First-principles data

r2SCAN gives AuCuZr [I4mm] a heat of formation of -0.39 eV per atom.
HSE06 predicts that Ag3Br2F6Ga [C2/m] has a calculated energy band gap of 0.00 eV.